Simulation summary

Compound, Symmetry, Case, Functional, Remark, Result
Ca4PBiO, "I4mm, No. 107", -, r2SCAN, -, computed smallest direct gap 1.587 eV
Cu5Zn8, I-43m, -, r2SCAN, -, reflectance (450 nm) 66 %; reflectance (550 nm) 65 %; reflectance (633 nm) 72 %; reflectance (650 nm) 73 %
CaSc2O4, P21/m, -, MACE-MPA-0 (machine-learned potential), -, lowest optical phonon at the zone centre (negative if imaginary) 89.69 cm⁻¹
AgZnFeF6, "P-31c, No. 163", -, HSE06, -, sizes of the largest moments within atomic spheres (Fe) 4.12 μB
HfPd5Te2, I4/mmm, -, r2SCAN, -, volume 20.3 Å³ per atom
monoclinic HfO2, P21/c, Nb on Hf's site, r2SCAN with HSE06 band edges, -, emission width at 300 K (hole capture at charge 0) 0.60 eV
Ru2Co3Pd2, C2/m, -, HSE12s, -, net magnetic moment 1.63 μB per atom
Ba2In3Ga4Ge, "P-4m2, No. 115", -, r2SCAN, -, permittivity at 633 nm (ε1) -1.5; permittivity at 633 nm (ε2) 24
BaRuAuP, P4/nmm, -, r2SCAN, -, quadrupole coupling size (Ru) 82.5 MHz; highest NQR line (Ru) 24.8 MHz; field gradient Vzz (P) -1.69 ×10²¹ V/m²; field gradient's asymmetry (P) 0.00
LiCa3OsO6, R-3c, (11-20) surface, r2SCAN, -, surface ionization energy 3.10 eV
AgGa3Al2, "C2/m, No. 12", -, r2SCAN, -, permittivity at 633 nm (ε1) -44; permittivity at 633 nm (ε2) 25
Pt2CuAl, P4/mmm, -, anisotropic Eliashberg theory in r2SCAN, -, superconducting temperature by anisotropic Eliashberg theory in r2SCAN 0.0 K
CrPd5Ag2, "I4/mmm, No. 139", -, r2SCAN, -, net magnetic moment 0.00 μB per atom
cuprite dicopper oxide, -, copper–oxygen divacancy (Vac_Cu–Vac_O), HSE06, the host may rearrange around v_Cu(0), binding energy (positive if they attract) (Fermi level at the valence band's top) -0.08 eV; binding energy (positive if they attract) (between neutral defects) -0.08 eV
Ti5Ir6Al, "Immm, No. 71", -, PBEsol, -, elastic Debye temperature 381.4 K
KV2Br8, "C2/m, No. 12", -, r2SCAN+U+rVV10, -, mean Bader basin volume (K) 23.2 Å³; mean Bader basin volume (V) 11.3 Å³; mean Bader basin volume (Br) 40.9 Å³
Ti3Nb2C2N3, "I4/mmm, No. 139", -, r2SCAN+D3(BJ)-ATM, -, density of states within about 0.4 eV of the Fermi level 0.376 states/eV per atom
YRu, "P6_3/mmc, No. 194", -, PBEsol, -, formation energy -0.17 eV per atom
KAgHfTe2Se, "P2_1/m, No. 11", "interstitial H atom (H_i), under the most favorable growth conditions for the defect", r2SCAN+rVV10 with HSE06 band edges, -, formation energy with Fermi level in mid gap 1.63 eV
SrCaGaGe, "Amm2, No. 38", -, r2SCAN, -, shear modulus 32.2 GPa; Young's modulus 76.7 GPa; Poisson ratio 0.19; density 4.05 g/cm³; hydrostatic bulk modulus 41.2 GPa; universal anisotropy index 0.22
MgTi4Ru5, "P4/mmm, No. 123", -, r2SCAN, -, "electrons per atom (filled shells, Ti 3d) 2.8; band centre from the Fermi level (filled shells, Ti 3d) -2.34 eV; electrons per atom (filled shells, Ru 4d) 7.5; band centre from the Fermi level (filled shells, Ru 4d) -2.38 eV"
ordered SrTe0.2Se0.8, "I4/m, No. 87", at 300 kelvin, r2SCAN+rVV10, -, frequency below which heat is carried (50%) 59 cm-1; frequency below which heat is carried (90%) 105 cm-1
BaSrCaAg, "P4mm, No. 99", -, r2SCAN, -, field gradient's asymmetry (Ag) 0.00
Mg3WN4, "Pmn2_1, No. 31", "N self-interstitial (N_i), under the most favorable growth conditions for the defect", r2SCAN with HSE06 band edges, further charges may be stable, formation energy with Fermi level at valence band top (charge +3) 1.88 eV; formation energy with Fermi level at valence band top (charge +2) 1.96 eV; formation energy with Fermi level at valence band top (charge +1) 2.51 eV; formation energy with Fermi level at valence band top (charge 0) 3.84 eV; formation energy with Fermi level at valence band top (charge -1) 6.73 eV; formation energy with Fermi level at valence band top (charge -2) 10.92 eV